Calculated properties

r²SCAN gives Be3MgS3Se [P3m1] a cell volume (8 atoms) of 136.7 Å³.
PBEsol predicts that KAg2CuO2 [I4/mmm] has a cell volume (12 atoms) of 193.9 Å³.
r2SCAN+D3(BJ) predicts that Sb1 Se2 [P6_3/mmc] has a cell volume V of 151.6 Å³, a number of formula units Z of 2 and a volume per atom of 25.27 Å³.
r²SCAN predicts that B1 Fe1 [Cmcm] has a unit cell volume of 64.48 Å³, a number of formula units Z of 4 and a volume per atom of 8.060 Å³.
PET-OMat-S+D3(BJ) (machine-learned potential) predicts that Hf2 Se6 Zr1 [P-3m1] has a cell volume (Z = 1) of 218.7 Å³ and a volume per atom of 24.30 Å³.
r2SCAN+D3(BJ) gives Cu1 N2 [R-3m] a unit cell volume (hexagonal axes, 9 atoms) of 79.72 Å³ and a volume per atom of 8.858 Å³.
PET-MAD-S 1.6 (machine-learned potential) predicts that C7 Hf3 Nb2 Ti2 [Imm2] has a conventional cell volume of 320.1 Å³ and a number of formula units Z of 2.
r2SCAN+D3(BJ) gives Ba3 O8 Sb2 [R-3m] a cell volume V (hexagonal axes, 39 atoms) of 675.4 Å³ and a volume per atom of 17.32 Å³.
HSE12s gives C1 Sc2 Se1 [P6_3/mmc] a conventional cell volume (Z = 2) of 130.1 Å³ and a volume per atom of 16.26 Å³.
PBEsol gives Bi1 Cs1 F6 K1 Rb1 [R3] a conventional cell volume (hexagonal axes) of 645.0 Å³ and a number of atoms in the cell of 30.
PBE gives pyrophanite (MnTiO3) [R-3] a unit cell volume (hexagonal axes, Z = 6) of 328.1 Å³.
r2SCAN+rVV10 gives Bi1 Nd2 [I4/mmm] a conventional cell volume of 380.4 Å³ and a number of formula units Z of 4.
PBEsol predicts that Be1 P2 Sc2 Se1 [P-6m2] has a volume of the unit cell (6 atoms) of 130.1 Å³.
r²SCAN predicts that Mg7Au2 [P-3m1] has a unit-cell volume (9 atoms) of 178.8 Å³ and a volume per atom of 19.87 Å³.
r²SCAN gives Mg1 O4 Sn1 Zn2 [C2/m] a volume of the conventional unit cell of 188.4 Å³ and a number of formula units Z of 2.
HSE06+D3 gives Sr2Cd3I10 [C2/m] a unit cell volume of 1067 Å³, a number of formula units Z of 2 and a volume per atom of 35.57 Å³.
PBEsol gives Al5 Re3 [Cmmm] a cell volume V (Z = 2) of 228.9 Å³ and a volume per atom of 14.31 Å³.
LDA predicts that Hg2 Mg1 Se1 Te2 [P3m1] has a unit cell volume of 188.8 Å³ and a number of atoms in the cell of 6.
r²SCAN gives Na2HgSnSe4 [I-42m] a unit cell volume of 412.0 Å³ and a number of atoms in the cell of 16.
PBEsol gives PbCd4Te5 [I4/m] a unit-cell volume of 564.3 Å³ and a number of formula units Z of 2.
PBEsol predicts that C6 Sc1 Ti2 W3 [R3m] has a volume of the conventional unit cell (hexagonal axes, Z = 3) of 369.0 Å³.
PBEsol gives Co1 Ni2 Ru1 [R3m] a unit-cell volume (hexagonal axes) of 269.9 Å³ and a number of formula units Z of 6.
HSE06 gives Ge1 Ni1 O3 [R-3] a unit cell volume (hexagonal axes, Z = 6) of 287.7 Å³.
PBEsol predicts that H2ZnSO5 [P-1] has a cell volume of 174.8 Å³ and a number of atoms in the cell of 18.
r2SCAN+rVV10 predicts that C4H14CuK2N6O8 [P2_1/c] has a cell volume (Z = 2) of 665.0 Å³ and a volume per atom of 9.500 Å³.
PBEsol gives C1 Co2 Mg1 Ru1 [P4/mmm] a conventional cell volume (Z = 1) of 56.59 Å³.
r2SCAN+U+rVV10 predicts that Cl8 Co2 Cs1 K1 [P-1] has a volume of the conventional unit cell of 354.8 Å³, a number of formula units Z of 1 and a volume per atom of 29.57 Å³.
HSEsol predicts that Cd2 Mg2 S1 Te3 [Cm] has a unit-cell volume (16 atoms) of 490.6 Å³.
r²SCAN gives Cu2 Si1 [C2/c] a volume of the conventional unit cell (12 atoms) of 143.9 Å³.
PBE+D3(BJ) predicts that Mo1 Pt1 Te8 W2 [Pm] has a unit-cell volume (12 atoms) of 291.2 Å³.
r²SCAN predicts that N3 Si2 Y1 [Pnna] has a unit cell volume (Z = 4) of 307.2 Å³.
LDA predicts that rock-salt LaP [Fm-3m] has a volume of the conventional unit cell of 210.9 Å³ and a number of formula units Z of 4.